SrPtIn6 (space group P4/mmm) was studied in DFT-r2SCAN, where its cell volume per atom equals 26 Å³/atom.
Within DFT-PBEsol, tetragonal Ta2Ru5Co (space group P4/mmm, No. 123) (+3% biaxial strain parallel to (100), zero out-of-plane strain) is found to have a density of states N(E) averaged over approximately E_F ± 0.2 eV of 1.236 states/eV per atom, an elastic strain energy of 46.77 meV/atom and a ⟨σ_∥⟩ (tension positive) of 16.90 GPa.
Within DFT-r2SCAN, monoclinic BaMgSn2Se6 (space group C2/m, No. 12) is found to have a calculated energy band gap of 1.3 eV.
tetragonal Sc4ZrCu (space group P4/mmm, No. 123) was studied in DFT-r2SCAN, where its reflection dip wavelength λ_dip equals 400 nm and its reflectance at the local minimum of the reflection spectrum equals 40 %.
Within r²SCAN+rVV10, non-crystalline Zr0.94Al0.06O1.97 (remark: a learned potential made the glass) is found to have a constant-volume specific heat (harmonic approximation, 100 K) of 0.176 J/g·K, a constant-volume specific heat (harmonic approximation, 150 K) of 0.281 J/g·K, a constant-volume specific heat (harmonic approximation, 200 K) of 0.364 J/g·K, a constant-volume specific heat (harmonic approximation, 250 K) of 0.425 J/g·K, a constant-volume specific heat (harmonic approximation, 300 K) of 0.469 J/g·K and a constant-volume specific heat (harmonic approximation, 400 K) of 0.524 J/g·K.
tetragonal Zr4CuP (space group P4/mcc, No. 124) was studied in DFT-r2SCAN, where its bandwidth of hyperbolic dispersion equals 0.00 eV and its avg. Im ε_inter for λ from 800 to 2500 nm equals 48.
Within r²SCAN+rVV10, monoclinic YBi3Se6 (space group P2_1/m, No. 11) is found to have a bulk modulus under hydrostatic loading of 39.5 GPa.
BPSe4 (space group I-4) was studied in DFT-r2SCAN, where its static dielectric constant equals 8.
A dilute Cu solute in hexagonal Re3B4 (space group P6_3/mmc, No. 194) was studied in DFT-PBEsol, where its solution energy of Cu equals 2.39 eV, its heat of solution of copper at its solubility limit equals 2.39 eV, its misfit volume of Cu equals -1.7 Å3 and its enthalpy of solution at saturation relative to that from the pure element equals 0.00 eV.
Within DFT-r2SCAN, trigonal TaOs3Be8 (space group P3m1, No. 156) is found to have a number of interstitial electrons per formula unit of 2.01.
Within DFT-r2SCAN, hexagonal LaNi4Ga (space group P-6m2, No. 187) is found to have a d_NN(Ni–Ni) of 2.41 angstrom, a minimum nickel–gallium bond distance d_min of 2.45 angstrom and a minimum lanthanum–gallium bond distance d_min of 2.97 angstrom.
orthorhombic Cu(O2)F (space group C222_1, No. 20) (for T = 600 K) was studied in r²SCAN+rVV10, where its frequency below which phonons contribute 50% of κ_L in 100 nm grains equals 89 cm⁻¹ and its frequency below which phonons contribute 90% of κ_L in 100 nm grains equals 225 cm⁻¹.
Within DFT-HSE06, orthorhombic KVO3·H2O (space group P2_12_12_1, No. 19) is found to have a calculated smallest direct gap of 4.82 eV.
Within DFT-r2SCAN, monoclinic EuHPO4 (space group P2_1/c, No. 14) is found to have a formation energy from the elements of -2.5 eV per atom.
The Cu_i defect in sulvanite-type copper vanadium selenide (at the chemical potential limit most favorable to the defect) was studied in r²SCAN with HSE06 band edges, where its formation energy (charge +1, Fermi level at VBM) equals -0.01 eV, its formation energy (charge 0, Fermi level at VBM) equals 1.08 eV and its formation energy (charge -1, Fermi level at VBM) equals 2.45 eV.
Within DFT-HSE06, triclinic RbNa2HgF8 (space group P-1, No. 2) is found to have a calculated smallest direct gap of 2.69 eV and a calculated E_gap with SO coupling of 2.63 eV.
Within DFT-HSE06, monoclinic Tl2ZrI4Cl2 (space group C2/m, No. 12) is found to have a calculated smallest direct gap of 2.53 eV, a calculated E_gap with SO coupling of 2.43 eV and a calculated direct band gap with SOC of 2.43 eV.
Ge3Bi2Se6 (space group R3m) (at 2 GPa) was studied in r²SCAN+rVV10, where its a equals 3.920 angstrom, its unit-cell edge length c equals 60.27 angstrom, its crystallographic density D_x equals 6.891 g/cm3, its average nearest-neighbor distance equals 2.727 angstrom, its minimum first-shell distance around Se equals 2.593 angstrom and its distance from selenium to the furthest atom in its first coordination sphere equals 3.069 angstrom.
trigonal Mg2GeBr6 (space group P-31m, No. 162) was studied in r²SCAN+rVV10, where its hole eff. mass (ab plane) equals 2.1 m_0 and its c-axis hole effective mass equals 1.1 m_0.
Within r²SCAN+rVV10, monoclinic C6H8Cl2N2Pd (space group P2/c, No. 13) is found to have an electron effective mass of 2.00 m_0.
Within DFT-r2SCAN, orthorhombic TiSi2O6 (space group Pbca, No. 61) is found to have an energy above hull (E_hull) of 28 meV/atom, a cohesive energy E_c of 6.55 eV per atom and a crystallographic density D_x of 3.19 g/cm3.
Within r²SCAN+rVV10, orthorhombic FeTaSe3 (space group Cmc2_1, No. 36) is found to have an electric field gradient V_zz at Fe of -7.21 ×10²¹ V/m², a η_Q(Fe) of 0.33, an electric field gradient V_zz at Ta of 9.25 ×10²¹ V/m², a η_Q(Ta) of 0.62, a magnitude of e²qQ/h at the Ta site of 709 MHz and a highest nuclear quadrupole resonance frequency of tantalum of 146 MHz.
Within DFT-r2SCAN, rhombohedral LaIr12B6 (space group R-3m, No. 166) is found to have an intensity reflection coefficient at 450 nm of 56 %, an intensity reflection coefficient at 550 nm of 56 %, an intensity reflection coefficient at 633 nm of 58 % and an intensity reflection coefficient at 650 nm of 59 %.
HfCr3C2N2 (space group C2/m) was studied in r²SCAN+rVV10, where its density of states N(E) averaged over approximately E_F ± 0.2 eV equals 0.391 states/eV per atom.
The F_S defect in tetradymite (Bi2Te2S) was studied in DD-RSH-CAM (remark: further charges may be stable), where its (1+/0) donor level above the valence band equals 0.65 eV and its (1+/0) donor level below the conduction band equals 0.00 eV.
Within r²SCAN+rVV10, monoclinic SnSi2Te6 (space group C2/c, No. 15) is found to have a calculated smallest direct gap of 0.57 eV and a calculated E_gap with SO coupling of 0.28 eV.
tetragonal Ca2MgIn8 (space group P4/mmm, No. 123) was studied in DFT-r2SCAN, where its modulus of elasticity in shear equals 16.5 GPa, its Young's modulus equals 43.7 GPa, its Poisson coefficient equals 0.32, its crystallographic density D_x equals 5.91 g/cm3, its bulk modulus under hydrostatic loading equals 40.4 GPa and its A^U equals 1.2.
Within r²SCAN+rVV10 shifted to the HSE06 gap, C7H6N2O3 (space group P21/c) is found to have a photon energy at which the direct absorption coefficient reaches 1 μm⁻¹ of 2.95 eV, a calculated absorption threshold measured from the band-gap energy of 0.04 eV, a photon energy at which the direct absorption coefficient reaches 10 μm⁻¹ of 3.98 eV, a linear absorption coefficient (direct transitions, 589 nm) of 0.00 per μm and an ideal solar cell efficiency η (thickness L = 0.5 μm, direct absorption) of 4.9 %.
Within r²SCAN+rVV10 shifted to the HSE06 gap, rhombohedral Cs3Sm3ZrS8 (space group R-3m, No. 166) is found to have a n(0) of 2.22, a high-frequency relative permittivity of 4.91, a refractive index n (λ = 589 nm) of 2.36, a zero-frequency electronic birefringence Δn(0) of 0.123, a Δn(589 nm) of 0.167 and a photon energy at which the direct absorption coefficient reaches 1 μm⁻¹ of 3.11 eV.
Electrons in Ag2AuPS4 (space group Fmm2) was studied in HSE06 + SOC, where its maximum S²σ/τ at room temperature equals 11 ×10¹⁰ W/(m K² s), its maximum S²σ/τ at 600 K equals 29 ×10¹⁰ W/(m K² s) and its maximum S²σ/τ at 900 K equals 47 ×10¹⁰ W/(m K² s).
Within DFT-r2SCAN, monoclinic Zn3AlCrN4 (space group P2_1/c, No. 14) is found to have a cell volume per atom of 11 Å³/atom.
Within MACE-MPA-0 (machine-learned potential), trigonal TlInRuH6 (space group P312, No. 149) is found to have a lowest ω_opt(Γ) (< 0 if imaginary) of 42.67 cm⁻¹.